Mg$_{2}$Pt$_{8}$Sb (P4/mmm, #123) | r2SCAN meta-GGA | unscreened free-electron (Drude) plasma energy 4.59 eV | smallest eigenvalue of the unscreened plasma frequency tensor 4.03 eV | lowest bulk plasmon energy 20.52 eV | −ε$_{1}$/ε$_{2}$ at 633 nm 0.47 | opaque-surface solar absorptance α$_{sol}$ 32 % | luminous transmittance T$_{lum}$ for a 10 nm thin film 16 %
CrIrSe$_{4}$ (P2$_{1}$/c, #14) | r2SCAN meta-GGA | nearest-neighbour Cr–Se distance 2.48 Å | nearest-neighbour Ir–Se distance 2.50 Å
CsLi$_{2}$Cl$_{3}$ (Pbcn, #60) | r2SCAN+rVV10 | mean atoms-in-molecules (AIM) charge on Cs 0.87 e | mean atoms-in-molecules (AIM) charge on Li 0.90 e | mean atoms-in-molecules (AIM) charge on Cl -0.89 e
Sb(0001) [R$\bar{3}$m]/Ba$_{3}$V$_{2}$O$_{8}$(0001) [R$\bar{3}$m] stack | r2SCAN+rVV10 | smallest cross-interface atomic separation 3.59 Å | interface dipole potential step ΔV 0.555 eV
PrB2C2 (P4/mbm) | r2SCAN meta-GGA | mean atoms-in-molecules (AIM) charge on Pr 1.72 e | mean atoms-in-molecules (AIM) charge on B 1.72 e | mean atoms-in-molecules (AIM) charge on C -2.58 e
Fe$_{2}$Co$_{2}$PtNi (P4/mmm, #123) | r2SCAN meta-GGA | lowest zone-center optical phonon frequency (negative if imaginary) 106.9 cm^-1
Hg$_{2}$Mg$_{2}$STe$_{3}$ (Pmmm, #47) | HSE06 hybrid DFT | mean density of states in a window of roughly ±0.2 eV centred on E$_{F}$ 0.179 states/eV per atom
Ba$_{2}$InN (Cmcm, #63) | r2SCAN+rVV10 | imaginary part of the interband dielectric function at 0.5 eV 22 | imaginary part of the interband dielectric function at 0.75 eV 12 | imaginary part of the interband dielectric function at 1 eV 8.5 | imaginary part of the interband dielectric function at 1.25 eV 8.8 | imaginary part of the interband dielectric function at 1.5 eV 9.2 | imaginary part of the interband dielectric function at 2 eV 15
gurimite (Ba$_{3}$V$_{2}$O$_{8}$) | r2SCAN meta-GGA | nearest-neighbour V–O distance 1.70 Å | nearest-neighbour Ba–O distance 2.62 Å
HfNb$_{2}$C$_{3}$ (Immm, #71) | r2SCAN meta-GGA | cell volume per atom 11.6 Å^3/atom
PuOBr (P4/nmm, #129) | r2SCAN+U | Br NQCC (absolute value) 44.2 MHz | frequency of the uppermost Br NQR line 22.3 MHz
Ba$_{2}$P$_{2}$S$_{6}$ (P2$_{1}$/c, #14), Se atom occupying a S lattice site, 4e (0.31, 0.53, 0.25), under optimal growth conditions for forming this defect | r2SCAN+rVV10 with HSE06 band edges (remark: further charges may be stable) | energy of defect formation with the Fermi level at the gap centre 0.05 eV
MgMnRu$_{4}$Ga$_{2}$ (P4/mmm, #123), ordering with P4/mmm symmetry, 100% of pairs unlike | PBEsol+DMFT | largest long-lived d-shell local moment in the paramagnetic state 2.764 Bohr magnetons | largest equal-time local magnetic moment of any d shell 3.106 Bohr magnetons
WMo$_{2}$S$_{6}$ (P3m1, #156) | r2SCAN+rVV10 | energy separation ΔE to the next valence band 0.13 eV
Ca$_{2}$Pt$_{3}$Ga$_{4}$Sn (P$\bar{4}$m2, #115) | r2SCAN meta-GGA (remark: metallic, and in good metals electrons carry most of the heat) | bulk-to-shear modulus ratio 4.20 | longitudinal acoustic velocity 3.80 km s⁻¹ | sound velocity v$_{T}$ (shear mode) 1.62 km s⁻¹ | mean sound speed 1.83 km s⁻¹ | θ$_{D}$ 202 K | κ$_{ph}$,min 0.54 W/m·K
Sr3Mn2MoO9 (P-3m1) | r2SCAN+U | on-site magnetic moment m_Mn 3.45 Bohr magnetons | on-site magnetic moment m_Mo 0.06 Bohr magnetons